[PBEsol+DMFT at 600 K with U = 5.6 eV, J = 0.76 eV and a fixed double counting] orthorhombic Cr2HfMn2Ti (space group Imm2), u: 5.6, j: 0.76, double counting: fixed, bands: pbesol, kelvin: 600: share of the density of states projected onto magnetic ions at the poorer gap edge in dynamical mean-field theory (0 if there is no gap or a wide band sets it) = 0.00 %
[PBEsol+DMFT at 600 K with a fixed double counting] monoclinic Fe5GaGe2 (space group P2/c), double counting: fixed, bands: pbesol, kelvin: 600: share of the density of states projected onto magnetic ions at the poorer gap edge in dynamical mean-field theory (0 if there is no gap or a wide band sets it) = 0.00 %
[r²SCAN+DMFT at 600 K with a fixed double counting] triclinic Co13Fe2 (space group P-1): share of the density of states projected onto magnetic ions at the poorer gap edge in dynamical mean-field theory (0 if there is no gap or a wide band sets it) = 0.00 %, mean long-time local moment on iron in dynamical mean-field theory = 1.56 μB
[PBEsol+DMFT at 600 K with U = 10.2 eV] orthorhombic CuLi2O2 (space group Immm), u: 10.2, double counting: following, bands: pbesol, kelvin: 600: share of the density of states projected onto magnetic ions at the poorer gap edge in dynamical mean-field theory (0 if there is no gap or a wide band sets it) = 39 %
[PBEsol+DMFT at 600 K with J = 0.38 eV and a fixed double counting] φ-Al10Mn3, j: 0.38, double counting: fixed, bands: pbesol, kelvin: 600: share of the density of states projected onto magnetic ions at the poorer gap edge in dynamical mean-field theory (0 if there is no gap or a wide band sets it) = 0.00 %
[PBEsol+DMFT at 600 K with a fixed double counting] Mg6Ni (space group P-1): share of the density of states projected onto magnetic ions at the poorer gap edge in dynamical mean-field theory (0 if there is no gap or a wide band sets it) = 0.00 %
[r²SCAN+DMFT at 600 K] tetragonal Ba2IrN2 (space group I4/mmm): share of the density of states projected onto magnetic ions at the poorer gap edge in dynamical mean-field theory (0 if there is no gap or a wide band sets it) = 0.00 %
[r²SCAN+DMFT at 600 K with a fixed double counting] trigonal CrNi3Sb4 (space group P-3m1): share of the density of states projected onto magnetic ions at the poorer gap edge in dynamical mean-field theory (0 if there is no gap or a wide band sets it) = 0.00 %
[r²SCAN+DMFT at 600 K with a fixed double counting] orthorhombic C2MnY (space group Cmcm), double counting: fixed, bands: r2scan, kelvin: 600: share of the density of states projected onto magnetic ions at the poorer gap edge in dynamical mean-field theory (0 if there is no gap or a wide band sets it) = 0.00 %
[r²SCAN+DMFT at 600 K with no U on the anions] Dy3NiGaSe7 (space group P63), double counting: following, bands: r2scan, kelvin: 600 (remark: 4f levels left out): share of the density of states projected onto magnetic ions at the poorer gap edge in dynamical mean-field theory (0 if there is no gap or a wide band sets it) = 21 %
[r²SCAN+DMFT at 600 K with a fixed double counting] C14 Laves phase TiFe2 (space group P63/mmc): share of the density of states projected onto magnetic ions at the poorer gap edge in dynamical mean-field theory (0 if there is no gap or a wide band sets it) = 0.00 %
[r²SCAN+DMFT at 600 K with a fixed double counting] orthorhombic Bi3V (space group Pnma), double counting: fixed, bands: r2scan, kelvin: 600: share of the density of states projected onto magnetic ions at the poorer gap edge in dynamical mean-field theory (0 if there is no gap or a wide band sets it) = 0.00 %
[PBEsol+DMFT at 600 K with a fixed double counting] tetragonal C2Mn2V3 (space group I4/mmm), double counting: fixed, bands: pbesol, kelvin: 600: share of the density of states projected onto magnetic ions at the poorer gap edge in dynamical mean-field theory (0 if there is no gap or a wide band sets it) = 0.00 %
[r²SCAN+DMFT at 600 K with a fixed double counting] monoclinic As17Fe7 (space group C2/m), double counting: fixed, bands: r2scan, kelvin: 600: share of the density of states projected onto magnetic ions at the poorer gap edge in dynamical mean-field theory (0 if there is no gap or a wide band sets it) = 0.00 %
[PBEsol+DMFT at 600 K] Rh3V2O10 (space group P42/mnm), double counting: following, bands: pbesol, kelvin: 600: share of the density of states projected onto magnetic ions at the poorer gap edge in dynamical mean-field theory (0 if there is no gap or a wide band sets it) = 0.00 %, quasiparticle residue from DMFT = 0.00
[PBEsol+DMFT at 600 K with a fixed double counting] tetragonal GaMnNi2 (space group I4/mmm): share of the density of states projected onto magnetic ions at the poorer gap edge in dynamical mean-field theory (0 if there is no gap or a wide band sets it) = 0.00 %, mean long-time local moment on manganese in dynamical mean-field theory = 3.46 μB
[r²SCAN+DMFT at 600 K with a fixed double counting] Pr2CoC (space group Cmcm), double counting: fixed, bands: r2scan, kelvin: 600 (remark: 4f levels left out): share of the density of states projected onto magnetic ions at the poorer gap edge in dynamical mean-field theory (0 if there is no gap or a wide band sets it) = 0.00 %
[r²SCAN+DMFT at 600 K with a fixed double counting] Mn2CoGa (space group Imm2): share of the density of states projected onto magnetic ions at the poorer gap edge in dynamical mean-field theory (0 if there is no gap or a wide band sets it) = 0.00 %, mean long-time local moment on manganese in dynamical mean-field theory = 2.96 μB
[r²SCAN+DMFT at 300 K with a fixed double counting] Fe5Ni5Si6 (space group Amm2), double counting: fixed, bands: r2scan, kelvin: 300: share of the density of states projected onto magnetic ions at the poorer gap edge in dynamical mean-field theory (0 if there is no gap or a wide band sets it) = 0.00 %
[PBEsol+DMFT at 600 K with J = 0.45 eV and a fixed double counting] rhombohedral Co3Mo4Ti (space group R-3m), j: 0.45, double counting: fixed, kelvin: 600: share of the density of states projected onto magnetic ions at the poorer gap edge in dynamical mean-field theory (0 if there is no gap or a wide band sets it) = 0.00 %
[r²SCAN+DMFT at 600 K] tetragonal O7Re2Tc (space group I-4m2), double counting: following, bands: r2scan, kelvin: 600: share of the density of states projected onto magnetic ions at the poorer gap edge in dynamical mean-field theory (0 if there is no gap or a wide band sets it) = 0.00 %
[PBEsol+DMFT at 600 K with a fixed double counting] orthorhombic MnNb4Te4 (space group Ibam), double counting: fixed, bands: pbesol, kelvin: 600: share of the density of states projected onto magnetic ions at the poorer gap edge in dynamical mean-field theory (0 if there is no gap or a wide band sets it) = 0.00 %
[PBEsol+DMFT at 600 K with a fixed double counting] tetragonal B2Co5Ta3 (space group P4/mbm), double counting: fixed, bands: pbesol, kelvin: 600: share of the density of states projected onto magnetic ions at the poorer gap edge in dynamical mean-field theory (0 if there is no gap or a wide band sets it) = 0.00 %